| Formula | Space group | Theory | Result |
|---|---|---|---|
| YMgAg | Pnma | DFT (r2SCAN) | orbital-resolved DOS at E_F for Y 4d (eV⁻¹ per Y atom) 1.11; orbital-resolved DOS at E_F for Ag 4d (eV⁻¹ per Ag atom) 0.040 |
| MgIr2Al2 | P4/mbm | DFT (r2SCAN) | orbital-resolved DOS at E_F for Ir 5d (eV⁻¹ per Ir atom) 0.31; orbital-resolved DOS at E_F for Al 3p (eV⁻¹ per Al atom) 0.18 |
| BaNi2Cu | R-3m | DFT (r2SCAN) | orbital-resolved DOS at E_F for Ba 5d (eV⁻¹ per Ba atom) 0.24; orbital-resolved DOS at E_F for Ni 3d (eV⁻¹ per Ni atom) 0.84; orbital-resolved DOS at E_F for Cu 3d (eV⁻¹ per Cu atom) 0.16 |
| AgGa2 | P4/mmm | DFT (r2SCAN) | orbital-resolved DOS at E_F for Ag 4d (eV⁻¹ per Ag atom) 0.070; orbital-resolved DOS at E_F for Ga 4s (eV⁻¹ per Ga atom) 0.093; orbital-resolved DOS at E_F for Ga 4p (eV⁻¹ per Ga atom) 0.30 |
| Nb3V | Cmcm | DFT (r2SCAN) | orbital-resolved DOS at E_F for Nb 4d (eV⁻¹ per Nb atom) 0.89; orbital-resolved DOS at E_F for V 3d (eV⁻¹ per V atom) 1.07 |
| Y3Ni2Sn3 | Cmcm | DFT (r2SCAN) | orbital-resolved DOS at E_F for Y 4d (eV⁻¹ per Y atom) 0.49; orbital-resolved DOS at E_F for Ni 3d (eV⁻¹ per Ni atom) 0.34; orbital-resolved DOS at E_F for Sn 5s (eV⁻¹ per Sn atom) 0.016; orbital-resolved DOS at E_F for Sn 5p (eV⁻¹ per Sn atom) 0.20 |
| PaCu4Si3 | P4/mmm | DFT (r2SCAN) | orbital-resolved DOS at E_F for Pa 6d (eV⁻¹ per Pa atom) 0.28; orbital-resolved DOS at E_F for Pa 5f (eV⁻¹ per Pa atom) 2.12; orbital-resolved DOS at E_F for Cu 3d (eV⁻¹ per Cu atom) 0.11; orbital-resolved DOS at E_F for Si 3p (eV⁻¹ per Si atom) 0.24 |
| Ni2AlSi | P2_1 | DFT (r2SCAN) | orbital-resolved DOS at E_F for Ni 3d (eV⁻¹ per Ni atom) 0.38; orbital-resolved DOS at E_F for Al 3p (eV⁻¹ per Al atom) 0.25; orbital-resolved DOS at E_F for Si 3p (eV⁻¹ per Si atom) 0.25 |